Computed values

When C14H8Cd3N10S6 [P-1] is calculated with r2SCAN+rVV10, the valence-band separation E_v1 − E_v2 is 0.01 eV.

When trigonal CDy2N2O2 [#164] is calculated with r²SCAN, the valence-band separation E_v1 − E_v2 is 0.00 eV.

When trigonal Cr2MgO8Sr [#164] is calculated with r²SCAN, the valence-band separation E_v1 − E_v2 is 0.16 eV.

When monoclinic Sr(BrO3)2·H2O [#15] is calculated with r²SCAN, the valence-band separation E_v1 − E_v2 is 0.00 eV.